Simulation summary

We ran DFT-r2SCAN on Li$_3$Ag$_2$Cu (space group No. 38) and found that its cell volume is 182.3 Å³, its number of atoms in the cell is 12 and its volume per atom is 15.19 Å³.

When B2 MgLa (space group Pm-3m) is calculated with BLYP, the cell volume is 64.85 Å³ and the number of atoms in the cell is 2.

When Sb$_2$STe$_2$ (space group No. 12) is calculated with vdW-DF2, the cell volume is 343.4 Å³, the number of formula units Z is 2 and the volume per atom is 34.34 Å³.

We ran SevenNet-l3i5 (machine-learned potential) on Ti$_4$CN (space group No. 119) and found that its cell volume (Z = 2) is 157.5 Å³.

When HfGeSi$_2$O$_8$ (space group No. 47) is calculated with DFT-PBE, the cell volume is 117.2 Å³ and the number of formula units Z is 1.

We ran PET-MAD-S 1.6 (machine-learned potential) on LiMgAuSn (space group No. 216) and found that its cell volume (Z = 4) is 289.0 Å³.

When Ti$_4$GeSi$_7$ (space group No. 24) is calculated with DFT-r2SCAN, the cell volume is 681.1 Å³ and the number of formula units Z is 4.

When Ba$_2$In$_2$Sn (space group No. 12) is calculated with DFT-r2SCAN, the cell volume is 757.4 Å³ and the number of atoms in the cell is 20.

When ScZnIn2 (space group P4/mmm) is calculated with PET-OMAD-S (machine-learned potential), the cell volume is 79.17 Å³, the number of atoms in the cell is 4 and the volume per atom is 19.79 Å³.

When CuTe$_2$Cl (space group No. 14) is calculated with r2SCAN+D4, the cell volume is 442.2 Å³ and the number of formula units Z is 4.

We ran DFT (LDA) on Pt$_5$In (space group No. 189) and found that its cell volume (Z = 1) is 92.43 Å³ and its volume per atom is 15.40 Å³.

When β-Ge3N4 (space group P63/m) is calculated with DFT-PBEsol, the cell volume is 176.9 Å³ and the number of formula units Z is 2.